Computed values

compound, space group, theory, result
LaCrB4, Pbam, r²SCAN+SOC, magnetic anisotropy energy 0.0040 meV per magnetic atom
Ag6InF12, R-3, r²SCAN+SOC, magnetic anisotropy energy -0.37 meV per magnetic atom; spin magnetisation 0.12 T
SnMn₆CrN₂, P4/mmm, r²SCAN+SOC, magnetic anisotropy energy 0.030 meV per magnetic atom; magnetic anisotropy field 1.6 T; magnetic hardness parameter 1.39; bound on the energy product 33 kJ/m³; spin magnetisation 0.40 T
CoNi2InC, P4/mmm, r²SCAN+SOC, magnetic anisotropy energy 0.48 meV per magnetic atom; magnetic anisotropy field 12 T; magnetic hardness parameter 4.51; bound on the energy product 17 kJ/m³; spin magnetisation 0.29 T